EuB₂S₄ (space group P2₁/c, no. 14)
functional: r²SCAN
calculated bandgap energy: 1.0 eV

Mg₂ZnSe₂S (space group Cmc2₁, no. 36)
functional: DD-r²SCANH with spin-orbit coupling
calculated bandgap energy: 4.3 eV

(C6H18N2)Cl2 (space group P-1)
functional: HSE06
calculated bandgap energy: 7.0 eV

lithium lanthanum neptunium sulfide Li₃La₂NpS₆ (space group C2/m, no. 12)
functional: HSE06
calculated bandgap energy: 2.0 eV

C₁₂H₁₂Eu₂O₁₆ (space group P-1, no. 2)
functional: r²SCAN+rVV10
calculated bandgap energy: 0.6 eV

manganese iridium selenide MnIr₂Se₄ (space group Fd-3m, no. 227)
functional: r²SCAN
calculated bandgap energy: 0.8 eV

RuAsTe (space group P2₁/c, no. 14)
functional: rev-vdW-DF2
calculated bandgap energy: 0.2 eV

Al₈As₇P (space group F-43m, no. 216)
functional: GW (G₀W₀@r²SCAN)
calculated bandgap energy: 2.4 eV

LiGdHg₇Zn₇Se₈S₈ (space group Cm, no. 8)
functional: HSE06
calculated bandgap energy: 1.3 eV

lithium thorium oxide Li₈ThO₆ (space group R-3, no. 148)
functional: r²SCAN
calculated bandgap energy: 5.1 eV

Sb₂S₆O₂₁ (space group P-1, no. 2)
functional: HSE06+D3
calculated bandgap energy: 6.1 eV

scandium gallium indium sulfide ScGaIn₂S₆ (space group Pm, no. 6), on the lattice of ScGaBi2S6
functional: DD-RSH-CAM
calculated bandgap energy: 3.0 eV

calcium nickel aluminum germanide Ca₂Ni₃AlGe₄ (space group P-4m2, no. 115)
functional: r²SCAN
calculated bandgap energy: 0.0 eV

mercury chromium tantalum sulfide Hg₂CrTa₂S₆ (space group C2/m, no. 12)
functional: r²SCAN+rVV10
calculated bandgap energy: 0.0 eV

Fe3Zn (space group R-3m), spins ferromagnetic
functional: PBEsol
calculated bandgap energy: 0.0 eV

Na2GeOSe2 (space group Cmc21)
functional: HSE06
calculated bandgap energy: 2.8 eV